{"formula": "Y₄Ge₃", "sg": "I4̄3d", "xc": "r2SCAN", "volume per atom [Å^3/atom]": 24.7}
{"formula": "Cu3SeI", "sg": "P1", "xc": "r²SCAN+rVV10", "formation energy relative to the convex hull [meV per atom]": 48, "cohesive energy [eV atom⁻¹]": 3.43, "density ρ [g/cc]": 6.43, "SOC-corrected formation energy [eV atom⁻¹]": -0.115}
{"formula": "K₆O₂BrCl", "sg": "Cmmm", "xc": "r²SCAN+rVV10", "VB1–VB2 splitting [eV]": 0.00}
{"formula": "C₂H₆ClCuN₇", "sg": "P2₁/c", "case": "Cl_N + N_Cl antisite pair, charge: 0", "xc": "r²SCAN+rVV10", "close anti-site pair energy [eV]": 0.69}
{"formula": "SnTi₃Ca₄Si₄O₂₀", "sg": "P1̄", "xc": "HSE06", "electronic contribution to the dielectric constant": 3.58, "index of refraction": 1.89, "Δn": 0.119, "sub-bandgap reflectance": 0.095, "high-frequency polarizability α_∞ [Å³ per formula unit]": 41.3}
{"formula": "GaRh₃La₂", "sg": "R3̄m", "xc": "r2SCAN", "La 5d partial density of states at the Fermi level per eV per La atom": 0.33, "La 4f partial density of states at the Fermi level per eV per La atom": 0.055, "Rh 4d partial density of states at the Fermi level per eV per Rh atom": 0.28, "Ga 4s partial density of states at the Fermi level per eV per Ga atom": 0.009, "Ga 4p partial density of states at the Fermi level per eV per Ga atom": 0.33}
{"formula": "PtRh", "sg": "P4/mmm", "xc": "HSE06", "remark": "without LO-TO splitting", "highest optical phonon frequency at Γ [1/cm]": 227}
{"formula": "film of Ti₀.₇Si₀.₃O₁.₂₂N₀.₅₂ on 4H-SiC", "xc": "dielectric-dependent PBE0", "remark": "a learned potential made the glass", "calculated E_g of the dielectric [eV]": 3.911}
{"formula": "SnBeAg₂Te₄", "sg": "I4̄2m", "xc": "Boltzmann equation in r²SCAN+rVV10", "remark": "without scattering by electrons", "r2SCAN Boltzmann-transport lattice thermal conductivity anisotropy (highest/lowest direction) at 300 K": 1.47, "minimum over directions of the lattice thermal conductivity κ_l at 300 K from r2SCAN Boltzmann transport [W/mK]": 1.49, "average lattice thermal conductivity at 300 K (r2SCAN+rVV10) [W/mK]": 1.96}
{"formula": "SnTmLi", "sg": "P6₃mc", "xc": "r2SCAN", "ρλ figure of merit along the worst transport axis [×10⁻¹⁶ Ω m²]": 66.5}
{"formula": "Ru₂TeSe₃", "sg": "Pm", "xc": "r²SCAN+rVV10", "density of states at the Fermi energy [per eV per atom]": 0.15}
{"formula": "Y₂Tl₃SbS₆", "sg": "C2/m", "xc": "r²SCAN+rVV10", "effective hole mass along a direction tilted 7° from the c axis [m_0]": 0.41, "hole mass 7° off the bc-plane normal [m_0]": 0.65, "hole effective mass along b [m_0]": 0.66}
{"formula": "orthorhombic barium orthosilicate", "sg": "Pnma", "xc": "r²SCAN + spin-orbit coupling", "valence-band spin splitting [meV]": 0.00, "spin-splitting coefficient α_VB [eV Å]": 0.00, "magnitude of the conduction-band spin splitting [meV]": 0.00, "SOC-induced spin-splitting parameter α (conduction band) [eV Å]": 0.00}
{"formula": "Sn₂SrI₆", "sg": "C2/m", "xc": "r²SCAN+rVV10", "ratio of bulk modulus to shear modulus": 2.13, "longitudinal sound velocity [km s⁻¹]": 2.19, "transverse sound velocity [km s⁻¹]": 1.18, "Debye-averaged speed of sound [km s⁻¹]": 1.31, "characteristic Debye temperature Θ [K]": 112, "theoretical minimum κ_L [W/mK]": 0.21}
{"formula": "Hg₆SSe₂Te₃", "sg": "P1", "case": "Sb_{Te} (site 1 of 3), 1/9 substitution", "xc": "HSE06", "substitutional energy [eV]": 1.27}
{"formula": "Ti2GeSi", "sg": "P21/m", "xc": "r2SCAN", "average QTAIM charge of Ti [e]": 1.26, "average QTAIM charge of Ge [e]": -1.20, "average QTAIM charge of Si [e]": -1.31}
{"formula": "Co₅Sr₆O₁₅", "sg": "C2", "case": "600 K", "xc": "r²SCAN+U", "median v_g of heat-carrying phonons along the direction of lowest κ [km s⁻¹]": 1.9, "median relaxation time of heat-carrying phonons along the lowest-κ direction [ps]": 1.9}
{"formula": "beta-AuTi₃", "xc": "PBE", "spin magnetic moment of Ti [μB]": 0.00}
{"formula": "a-SiO₂-Al₂O₃ (molar ratio 75.8:24.2)", "xc": "a learned potential", "density ρ [g/cc]": 2.386, "number density of atoms [atoms/nm³]": 71.288, "mean coordination of the cations": 4.083}
{"formula": "IrCa₂N₂", "sg": "I4/mmm", "xc": "r2SCAN", "Ir 5d PDOS per atom integrated over occupied states": 7.4, "Ir 5d-band center vs. E_F (occupied states) [eV]": -3.41, "N 2p PDOS per atom integrated over occupied states": 4.4, "N 2p-band center vs. E_F (occupied states) [eV]": -3.78}
{"formula": "Tl2Pb3US6", "sg": "C2/m", "xc": "r²SCAN+rVV10", "d_NN(U–S) [Å]": 2.70, "d_NN(Pb–S) [Å]": 2.81, "d_NN(Tl–S) [Å]": 3.10}
{"formula": "FeSc₆Sb₂ (101̄0)", "sg": "P6̄2m", "case": "Sc-terminated, with Sb beneath", "xc": "r2SCAN", "workfunction [eV]": 3.28}
{"formula": "SrZr(PO4)2", "sg": "P-1", "case": "O vacancy, site 2i at 0.31 0.9 0.58", "xc": "r²SCAN with HSE06 band edges", "remark": "further charges may be stable", "emission bandwidth at 300 K for electron capture by a center of charge +1 [eV]": 0.90}
{"formula": "dizirconium carbide (Zr₂C)", "sg": "P4₂/mnm", "xc": "r2SCAN", "d_NN(Zr–C) [Å]": 2.32}
{"formula": "KBiP2S7", "sg": "P21/c", "case": "(100) surface, ending in KS2 over S, from the bulk band edges", "xc": "HSE06", "surface electron affinity χ [eV]": 2.89}
{"formula": "EuCaNBr", "sg": "R3m", "xc": "r2SCAN", "net magnetization [T]": 0.95}
{"formula": "Mo₈Sr₇BaO₂₄", "sg": "P2", "xc": "r²SCAN+U", "calculated band-gap energy [eV]": 0.99}
{"formula": "VMgO₃", "sg": "Cmcm", "xc": "r²SCAN+U", "elastic compliance S11 at 0 K [1/TPa]": 5.05, "elastic compliance S22 at 0 K [1/TPa]": 7.00, "elastic compliance S33 at 0 K [1/TPa]": 4.81, "elastic compliance S12 at 0 K [1/TPa]": -2.02, "elastic compliance S13 at 0 K [1/TPa]": -0.02, "elastic compliance S23 at 0 K [1/TPa]": -2.09}
{"formula": "BiBa₂ (001)", "sg": "I4/mmm", "xc": "r²SCAN+rVV10", "workfunction [eV]": 1.74}
{"formula": "Pd₇La₃Ge₄", "sg": "C2/m", "xc": "r2SCAN", "plasma frequency [eV]": 2.68, "v_F,rms [×10⁵ m/s]": 3.35, "product of resistivity and mean free path [×10⁻¹⁶ Ω m²]": 24.7, "minimum plasma energy ħω_p [eV]": 2.33, "ħω_p (max) [eV]": 3.08, "ρλ along the most favorable axis [×10⁻¹⁶ Ω m²]": 18.7}
{"formula": "Zn₄P₆N₁₂S", "sg": "I4̄3m", "case": "O_{N}", "xc": "HSE06", "ε(-/+) − E_v [eV]": 4.10, "E_c − ε(-/+) [eV]": 1.73}
{"formula": "RuPdP", "sg": "F-43m", "xc": "PBEsol", "lowest q = 0 optical phonon frequency ν_opt (minus sign if imaginary) [1/cm]": 241.3}